## AgCd2GaS4 (space group Pmn21)
MACE-MPA-0 (machine-learned potential) results
unit-cell volume (16 atoms): 389.3 Å³

## Sc2Te (space group #186)
r2SCAN meta-GGA results
volume of the conventional unit cell: 158.6 Å³
number of atoms in the cell: 6

## K4PtNiH4 (space group #123)
PET-OMat-S+D3(BJ) (machine-learned potential) results
conventional cell volume: 191.1 Å³
number of formula units Z: 1
volume per atom: 19.11 Å³

## MoTiSSe3 (space group #6)
rev-vdW-DF2 results
volume of the conventional unit cell: 119.8 Å³
number of atoms in the cell: 6
volume per atom: 19.96 Å³

## TaNbP2 (space group Cm)
r2SCAN meta-GGA results
unit cell volume: 380.2 Å³
number of formula units Z: 6

## HfCuSiP (space group #129)
DFT-LDA results
unit cell volume (Z = 2): 114.2 Å³

## LiTiPtGa (space group F-43m)
r2SCAN meta-GGA results
cell volume V: 226.6 Å³
number of atoms in the cell: 16

## YAu2Ga3 (space group #191)
r2SCAN meta-GGA results
volume of the unit cell: 112.4 Å³
number of atoms in the cell: 6

## NiAs-type SnCu
MS2 results
unit cell volume: 72.44 Å³
number of atoms in the cell: 4

## Th2C (space group #227)
r2SCAN meta-GGA results
unit cell volume (Z = 16): 1200 Å³

## PbSi5C6 (space group C222)
DFT-LDA results
cell volume (Z = 2): 267.0 Å³

## Fe5MnPd4 (space group Cmmm)
GGA-PBEsol results
unit-cell volume (Z = 2): 260.9 Å³